zinc carbodiimide (R-3m) by r²SCAN → mean on site force constant (Zn) 101 N/m, mean on site force constant (C) 872 N/m, mean on site force constant (N) 492 N/m
nickel(II) metaphosphate (C2/c) by r²SCAN+U → mean on site force constant (Ni) 204 N/m, mean on site force constant (P) 1015 N/m, mean on site force constant (O) 398 N/m
Ti3Sc4O12 (P1) by r²SCAN → mean on site force constant (Sc) 245 N/m, mean on site force constant (Ti) 320 N/m, mean on site force constant (O) 212 N/m
langasite-type barium niobium gallium silicate by r²SCAN → mean on site force constant (Ba) 107 N/m, mean on site force constant (Ga) 357 N/m, mean on site force constant (Nb) 447 N/m, mean on site force constant (Si) 731 N/m, mean on site force constant (O) 258 N/m
Ca2Cr2O7 (C2/m) by r²SCAN+U → mean on site force constant (Ca) 119 N/m, mean on site force constant (Cr) 673 N/m, mean on site force constant (O) 213 N/m
Ba3NiSn2O9 (P-3m1) by r²SCAN+U → mean on site force constant (Ba) 110 N/m, mean on site force constant (Ni) 231 N/m, mean on site force constant (Sn) 335 N/m, mean on site force constant (O) 128 N/m
Sn2SeS (Pmn21) by r²SCAN+rVV10 → mean on site force constant (Sn) 78 N/m, mean on site force constant (Se) 85 N/m, mean on site force constant (S) 82 N/m
Mg4Te3Se (P-4m2) by r²SCAN+rVV10 → mean on site force constant (Mg) 84 N/m, mean on site force constant (Te) 98 N/m, mean on site force constant (Se) 97 N/m